| crystal | space group | system | theory | remark | result |
|---|---|---|---|---|---|
| Cd2GeSiAs4 | No. 82 | Si monovacancy | r²SCAN+rVV10 with HSE06 band edges | further charges may be stable | spectral width of the emission at T = 300 K (h⁺ capture, initial q = -2) 0.31 eV |
| Sr2MgUO6 | P21/c | Sr vacancy | r²SCAN with HSE06 band edges | - | spectral width of the emission at T = 300 K (e⁻ capture, initial q = +1) 0.77 eV |
| krieselite (Al2GeO4F2) | - | N incorporated on the O sublattice, Wyckoff site 4c, atomic coordinates 0.25, 0.25, 0.96 | r²SCAN with HSE06 band edges | further charges may be stable | spectral width of the emission at T = 300 K (h⁺ capture, initial q = -1) 0.79 eV |
| Si2ON2 | No. 36 | Ti at an interstitial site | r²SCAN with HSE06 band edges | - | spectral width of the emission at T = 300 K (h⁺ capture, initial q = +1) 0.61 eV |
| Mg5Se4S | No. 71 | N incorporated on the S sublattice | r²SCAN with HSE06 band edges | further charges may be stable | spectral width of the emission at T = 300 K (e⁻ capture, initial q = 0) 0.53 eV |
| BaMg3TiN4 | No. 8 | Ti antisite on the Mg site, crystallographic site 2a located at 0.65, 0, 0.83 | r²SCAN with HSE06 band edges | - | spectral width of the emission at T = 300 K (h⁺ capture, initial q = +1) 0.42 eV |
| tetradymite-type Bi2TeSe2 | - | Se monovacancy | r²SCAN+rVV10 with HSE06 band edges | - | spectral width of the emission at T = 300 K (h⁺ capture, initial q = 0) 0.30 eV |
| orthorhombic-I ZrO2 | - | Ta incorporated on the Zr sublattice | r²SCAN with HSE06 band edges | - | spectral width of the emission at T = 300 K (h⁺ capture, initial q = 0) 0.59 eV |
| SrBi2O6 | P-31m | Cr on Bi's site | r²SCAN with HSE06 band edges | - | spectral width of the emission at T = 300 K (h⁺ capture, initial q = 0) 0.49 eV |
| ScNbO4 | No. 30 | vanadium incorporated on the Sc sublattice | r²SCAN with HSE06 band edges | - | spectral width of the emission at T = 300 K (e⁻ capture, initial q = +2) 0.64 eV |
| Ba4TiSb4 | No. 137 | Sn incorporated on the Sb sublattice | r²SCAN+rVV10 with HSE06 band edges | - | spectral width of the emission at T = 300 K (h⁺ capture, initial q = -1) 0.23 eV |
| La3ONS2 | No. 12 | N monovacancy | r²SCAN with HSE06 band edges | further charges may be stable | spectral width of the emission at T = 300 K (e⁻ capture, initial q = +3) 0.43 eV |
| Ca2PdO4 | No. 55 | Pd monovacancy | r²SCAN with HSE06 band edges | further charges may be stable | spectral width of the emission at T = 300 K (h⁺ capture, initial q = -2) 0.34 eV |
| high-temperature GeSe2 | - | Se monovacancy, 4e (0.17, 0.02, 0.19) | hybrid DFT (HSE06) | further charges may be stable | spectral width of the emission at T = 300 K (h⁺ capture, initial q = -1) 0.44 eV |
| Sc3InS6 | R3 | In on Sc's site, site 3a at 0 0 0 | r²SCAN with HSE06 band edges | further charges may be stable | spectral width of the emission at T = 300 K (e⁻ capture, initial q = +4) 0.56 eV |
| beta-Si3N4 | - | Br incorporated on the N sublattice, 2c site (1/3, 2/3, 0.25) | DD-RSH-CAM | further charges may be stable | spectral width of the emission at T = 300 K (e⁻ capture, initial q = +2) 0.89 eV |
| In2AsP | P-4m2 | As vacancy | r²SCAN+rVV10 with HSE06 band edges | further charges may be stable | spectral width of the emission at T = 300 K (h⁺ capture, initial q = -1) 0.25 eV |
| RhF3 | No. 167 | Rh self-interstitial | r²SCAN with HSE06 band edges | - | spectral width of the emission at T = 300 K (h⁺ capture, initial q = 0) 0.34 eV |
| bixbyite Dy2O3 | - | Na incorporated on the Dy sublattice, crystallographic site 8a located at 0, 0, 0 | DD-RSH-CAM | further charges may be stable | spectral width of the emission at T = 300 K (e⁻ capture, initial q = -1) 0.72 eV |
| HfSnO4 | Cmmm | N on O's site, site 4i at 0 0.31 0 | r²SCAN with HSE06 band edges | further charges may be stable | spectral width of the emission at T = 300 K (h⁺ capture, initial q = -1) 0.63 eV |
| AlVO4 | No. 2 | Cr incorporated on the vanadium sublattice, lattice site 2i, frac. coords [0.48, 0.2, 0.38] | r²SCAN with HSE06 band edges | - | spectral width of the emission at T = 300 K (h⁺ capture, initial q = 0) 0.72 eV |
| KTbS2 | No. 166 | Mg incorporated on the Tb sublattice | r²SCAN+rVV10 with HSE06 band edges | - | spectral width of the emission at T = 300 K (e⁻ capture, initial q = 0) 0.52 eV |
| Al7BN8 | No. 8 | Mg at an interstitial site | r²SCAN with HSE06 band edges | - | spectral width of the emission at T = 300 K (h⁺ capture, initial q = +1) 0.76 eV |
| luzonite-type InGa3P4 | No. 215 | P antisite on the Ga site | r²SCAN with HSE06 band edges | - | spectral width of the emission at T = 300 K (e⁻ capture, initial q = +2) 0.31 eV |